First-principles data

* MoxW1−xSe2 (x = 0.629) (R3m), random solid solution: HSE06 hybrid DFT computed band gap 1.44 eV
* spinel cobalt rhodite: r2SCAN+U vibrational free energy (50 K) 72 meV/atom, vibrational free energy (100 K) 71 meV/atom, vibrational free energy (200 K) 64 meV/atom, vibrational free energy (298 K) 51 meV/atom, vibrational free energy (600 K) -26 meV/atom, vibrational free energy (1000 K) -182 meV/atom
* Pt(Se1−xSx)2 (x = 0.6285) (P-3m1), random solid solution: r2SCAN+rVV10 mean nearest neighbour distances (Pt–Se) 2.50 Å, mean nearest neighbour distances (Pt–S) 2.40 Å
* Ta3AlC2 MAX phase: r2SCAN meta-GGA colour CIELAB (L*) 82, colour CIELAB (a*) -3, colour CIELAB (b*) 3, colour CIELAB (C*) 5
* B-niobium(V) oxide, Si-for-Nb substitution (Si_{Nb}): r2SCAN with HSE06 band edges transition level above valence band (+3/-1) 1.53 eV, transition level below conduction band (+3/-1) 2.54 eV
* ScTaNi2Sn2 (R3m): r2SCAN meta-GGA gap slope with pressure 1.0 meV/GPa, computed gap slope with log volume -0.14 eV, computed least direct gap slope with log volume -0.84 eV, hydrostatic bulk modulus 132 GPa
* YAuAl (P-6m2): r2SCAN meta-GGA colour CIELAB (L*) 77, colour CIELAB (a*) -3, colour CIELAB (b*) 18, colour CIELAB (C*) 19
* LaNiCd (P-62m): r2SCAN meta-GGA density of states within about 0.2 eV of the Fermi level 0.692 states/eV per atom
* LaMoO4 (Cmc21): r2SCAN meta-GGA energy of formation -2.89 eV per atom
* cubic ScPt3(110) on top of hexagonal LiO(11-20), coincidence cell 2: r2SCAN+rVV10 (remark: this method failed a lab check: work of separation) work of separation 4.32 J/m²
* Ba2GeP2 (P21/c), As-for-P substitution (As_{P}), Wyckoff site 4e at 0.24, 0.1, 0.67, growth conditions giving the lowest defect formation energy: r2SCAN+rVV10 with HSE06 band edges formation energy with Fermi level in mid gap 0.11 eV
* YInWO6 (P42nm), conduction electrons: r2SCAN+SOC highest power factor over relaxation time (300 K) 10 ×10¹⁰ W/(m K² s), highest power factor over relaxation time (600 K) 16 ×10¹⁰ W/(m K² s), highest power factor over relaxation time (900 K) 17 ×10¹⁰ W/(m K² s)
* Pb2AlUS6 (P21/c): r2SCAN meta-GGA volume 23.0 Å³ per atom
* PtZn2Ga (P63/mmc): r2SCAN meta-GGA (remark: metallic, and in good metals electrons carry most of the heat) electronic thermal conductivity by Wiedemann Franz at 300 K 58 W/(m K), bulk over shear modulus 2.82, longitudinal sound speed 4.34 km/s, transverse sound speed 2.13 km/s, mean sound speed 2.39 km/s, Debye temperature 284 K, minimum lattice thermal conductivity 0.76 W/(m K)
* BaMnFeP2 (I-4m2): MACE-MPA-0 (machine-learned potential) energy of formation -0.80 eV per atom
* Na2UO2Se2 (C2/m): r2SCAN meta-GGA energy above hull 32 meV/atom, cohesive energy 4.74 eV/atom, density 5.38 g/cm³, formation energy with spin-orbit coupling -2.142 eV/atom
* ZnTe (P42/mnm): r2SCAN shifted to the HSE06 gap+SOC computed onset above band gap 0.08 eV, onset of direct absorption at 10 per μm 3.21 eV, direct absorption at 589 nm 0.00 per μm, efficiency of an ideal solar cell 0.5 μm thick by direct absorption 17.4 %
* NiAs-type magnesium telluride: DFT (PBEsol) computed band gap 0.82 eV [expt.: MgTe (phase not stated): band gap = 3.5 eV (approximate value)]
* Ga4Se3S (P63mc): r2SCAN+rVV10 and r2SCAN (remark: signs depend on the cell's orientation) piezoelectric stress coefficient (e15) 0.00 C/m², piezoelectric stress coefficient (e31) -0.01 C/m², piezoelectric stress coefficient (e33) 0.01 C/m²
* cation-ordered orthorhombic zinc titanium nitride, conduction electrons: r2SCAN+SOC highest power factor over relaxation time (300 K) 7.2 ×10¹⁰ W/(m K² s), highest power factor over relaxation time (600 K) 22 ×10¹⁰ W/(m K² s), highest power factor over relaxation time (900 K) 38 ×10¹⁰ W/(m K² s)
* LiCoMnO4 (P4122): r2SCANh computed band gap 2.92 eV
* CaIr2Zn2B (P4/mmm): r2SCAN meta-GGA volume 15.9 Å³ per atom
* ZnS (P3m1), O on S's site, site 1a at 0 0 0.34, in the growth that favours it most: r2SCAN with HSE06 band edges formation energy with Fermi level in mid gap 0.62 eV
* α-copper(II) orthovanadate, Be-for-Cu substitution (Be_{Cu}) (5-fold site), substituted fraction x = 1/6: r2SCAN+D3(BJ)-ATM net spin moment of the cell 5 μB, largest spin moment on one atom 0.706 μB
* Mg2Sn2Se3Te (Cm): r2SCAN meta-GGA mean electron mass 0.28 electron masses
* Ba4Fe2PtO10 (Cmce): r2SCAN+U shear modulus 43.4 GPa, Young's modulus 114 GPa, Poisson ratio 0.31, density 6.77 g/cm³, hydrostatic bulk modulus 102 GPa, universal anisotropy index 0.33
* lead sesquioxide (Pb2O3) (Cmcm): r2SCAN+rVV10 elastic constant (C44) 48.9 GPa, elastic constant (C55) 39.3 GPa, elastic constant (C66) 14.6 GPa
* YTi2Ga4 (I4/mmm): r2SCAN meta-GGA resistivity from phonons at 300 K (in the basal plane) 53.60 μΩ cm, resistivity from phonons at 300 K (along c) 26.09 μΩ cm, electron-phonon coupling constant λ 0.446, electrons' mean free path at 300 K 4.545 nm
* TiTa2V2B6 (Cmmm): r2SCAN meta-GGA mean Bader basin volume (Ti) 8.2 Å³, mean Bader basin volume (Ta) 12.7 Å³, mean Bader basin volume (V) 9.3 Å³, mean Bader basin volume (B) 9.1 Å³
* FePtNi (I4mm), (110) biaxial strain, ε = +0.8%: r2SCAN meta-GGA lowest optical phonon at the zone centre (negative if imaginary) 120.4 cm⁻¹
* Er2SiI2 (R-3m), (0001) surface: r2SCAN+rVV10 (remark: 4f levels left out) surface semilocal electron affinity 4.45 eV, surface semilocal ionisation energy 4.54 eV
* MoSi2-type Hf2Cu (I4/mmm): r2SCAN meta-GGA electron phonon coupling lambda 0.32, three lowest branches share of lambda 59 %, superconducting temperature 0.00 K, superconducting temperature anisotropic 0.00 K, Sommerfeld coefficient with phonon enhancement 4.6 mJ/(K² mol of formula units), states of both spins at Fermi level 0.49 per eV per atom